First-principles data

Q: What does r²SCAN give for DyRu2Ge2 (I4/mmm, #139)?
A: The bulk modulus is 149 GPa.

Q: What does r²SCAN give for BaIn2O4 (P2_1/m, #11) (temp. 300 K)?
A: The median free path (heat carriers) is 33 nm, the median speed (heat carriers) is 2.4 km/s and the median lifetime (heat carriers) is 12 ps.

Q: What does r²SCAN give for epsilon-Hf3N2?
A: The density is 13.50 g/cm³, the energy above competing phases is -28 meV/atom, the cohesive energy is 7.34 eV/atom and the states at Fermi level is 0.25 per eV per atom.

Q: What does a learned potential, on slabs that it relaxed and DFT didn't give for LiCuO2 (P-1, #2)?
A: The mean surface energy of the equilibrium shape, from slabs that a learned potential relaxed and DFT didn't is 0.85 J/m², the share of the equilibrium shape on its main form of face, from slabs that a learned potential relaxed and DFT didn't is 32 %, the flatness of the equilibrium shape, from slabs that a learned potential relaxed and DFT didn't is 1.87, the elongation of the equilibrium shape, from slabs that a learned potential relaxed and DFT didn't is 1.66 and the sphericity of the equilibrium shape, from slabs that a learned potential relaxed and DFT didn't is 0.76.